{"formula": "tetragonal CuAg2Zn5", "sg": "I4/mmm, No. 139", "xc": "r2SCAN", "plasma frequency [eV]": 8.55, "square root of the mean-square Fermi velocity [×10⁵ m/s]": 14.1, "bulk resistivity × electron mean free path [×10⁻¹⁶ Ω m²]": 9.71, "min. plasma freq. [eV]": 8.15, "largest intraband plasma frequency [eV]": 8.73, "ρ0λ along the best axis [×10⁻¹⁶ Ω m²]": 9.25}